Q: What does r²SCAN+rVV10 give for rhombohedral Y<sub>8</sub>C<sub>3</sub>N (space group R-3m)?
A: The unit cell volume (hexagonal axes, Z = 3) is 804.2 Å³ and the volume per atom is 22.34 Å³.